First-principles data

Formula & Space group & Functional & Result \\
\hline
ZnPO₃F & No. 2 & DFT (r2SCAN) & single-crystal elastic constant C45 -3.0 GPa; single-crystal elastic constant C46 2.6 GPa; single-crystal elastic constant C56 -4.5 GPa \\
KNaV₂O₆ & No. 15 & DFT (r2SCAN) & single-crystal elastic constant C46 -2.0 GPa \\
Sc₅TiC₄ & No. 12 & DFT (r2SCAN) & single-crystal elastic constant C44 65.2 GPa; single-crystal elastic constant C55 74.4 GPa; single-crystal elastic constant C66 95.5 GPa; single-crystal elastic constant C15 -1.7 GPa; single-crystal elastic constant C25 -2.9 GPa; single-crystal elastic constant C35 3.6 GPa \\
ZnGa2Te2S2 & C2 & r2SCAN+rVV10 & single-crystal elastic constant C44 35.9 GPa; single-crystal elastic constant C55 17.1 GPa; single-crystal elastic constant C66 32.6 GPa; single-crystal elastic constant C15 -2.5 GPa; single-crystal elastic constant C25 -0.3 GPa; single-crystal elastic constant C35 0.2 GPa \\
C8H5F & P21 & r2SCAN+rVV10 & single-crystal elastic constant C11 25.7 GPa; single-crystal elastic constant C12 5.8 GPa; single-crystal elastic constant C13 5.8 GPa; single-crystal elastic constant C22 14.6 GPa; single-crystal elastic constant C23 10.0 GPa; single-crystal elastic constant C33 11.4 GPa \\
LiLuF4 & I41/a & DFT (r2SCAN) & single-crystal elastic constant C11 138 GPa; single-crystal elastic constant C12 59.2 GPa; single-crystal elastic constant C13 68.1 GPa; single-crystal elastic constant C33 182 GPa; single-crystal elastic constant C44 42.9 GPa; single-crystal elastic constant C66 22.2 GPa \\
Cu₂ZrSe₃ & No. 11 & r2SCAN+rVV10 & single-crystal elastic constant C11 35.0 GPa; single-crystal elastic constant C12 18.7 GPa; single-crystal elastic constant C13 21.2 GPa; single-crystal elastic constant C22 124 GPa; single-crystal elastic constant C23 25.5 GPa; single-crystal elastic constant C33 71.0 GPa \\
BaAgFeF₇ & No. 9 & r2SCAN+U & single-crystal elastic constant C11 101 GPa; single-crystal elastic constant C12 28.5 GPa; single-crystal elastic constant C13 26.6 GPa; single-crystal elastic constant C22 70.2 GPa; single-crystal elastic constant C23 42.7 GPa; single-crystal elastic constant C33 51.8 GPa \\
La₃Pt₄In₄ & No. 71 & DFT (r2SCAN) & single-crystal elastic constant C44 22.7 GPa; single-crystal elastic constant C55 11.8 GPa; single-crystal elastic constant C66 63.1 GPa \\
LaScAg & No. 129 & DFT (r2SCAN) & single-crystal elastic constant C11 79.8 GPa; single-crystal elastic constant C12 35.3 GPa; single-crystal elastic constant C13 46.5 GPa; single-crystal elastic constant C33 96.0 GPa; single-crystal elastic constant C44 11.2 GPa; single-crystal elastic constant C66 25.9 GPa \\
Co₂Al & No. 63 & DFT (r2SCAN) & single-crystal elastic constant C44 47.4 GPa; single-crystal elastic constant C55 156 GPa; single-crystal elastic constant C66 147 GPa \\
Mg₂ScCr₃Se₈ & No. 166 & DFT (r2SCAN) & single-crystal elastic constant C11 111 GPa; single-crystal elastic constant C12 48.2 GPa; single-crystal elastic constant C13 45.1 GPa; single-crystal elastic constant C33 114 GPa; single-crystal elastic constant C44 22.1 GPa; single-crystal elastic constant C14 8.9 GPa \\